First-principles data

crystal; case; method; remark; result
LaAlO3 glass; Te incorporated on the Al site, site-averaged; HSE06; "this method missed its lab check; a learned potential made the glass"; "ε_vert(+3→+2) − E_VBM 4.10 eV; vertical (Franck–Condon) +3 → +2 transition level below the CBM 1.18 eV; ε_vert(+2→+1) − E_VBM 2.81 eV; vertical (Franck–Condon) +2 → +1 transition level below the CBM 2.46 eV; ε_vert(0→+1) − E_VBM 1.23 eV; vertical (Franck–Condon) 0 → +1 transition level below the CBM 4.04 eV"
HfO2 glass; Zn interstitial, site-averaged; HSE06; "this method missed its lab check; a learned potential made the glass"; "ε_vert(+1→+2) − E_VBM 2.20 eV; vertical (Franck–Condon) +1 → +2 transition level below the CBM 3.41 eV; ε_vert(+1→0) − E_VBM 4.60 eV; vertical (Franck–Condon) +1 → 0 transition level below the CBM 1.02 eV; ε_vert(0→+1) − E_VBM 2.06 eV; vertical (Franck–Condon) 0 → +1 transition level below the CBM 3.55 eV"
La2Hf2O7 glass; Ta incorporated on the Hf site, site-averaged; HSE06; "this method missed its lab check; a learned potential made the glass; only 1 of 6 sites gave a value"; "ε_vert(+1→0) − E_VBM 5.07 eV; vertical (Franck–Condon) +1 → 0 transition level below the CBM 0.38 eV"
Y2O3 glass; O self-interstitial, site-averaged; HSE06; "this method missed its lab check; a learned potential made the glass"; "ε_vert(-1→-2) − E_VBM 3.28 eV; vertical (Franck–Condon) -1 → -2 transition level below the CBM 1.92 eV"
SrTiO3 glass; S incorporated on the O site, site-averaged; HSE06; "this method missed its lab check; a learned potential made the glass; only 2 of 6 sites gave a value"; "ε_vert(+2→+1) − E_VBM 4.65 eV; vertical (Franck–Condon) +2 → +1 transition level below the CBM 0.34 eV"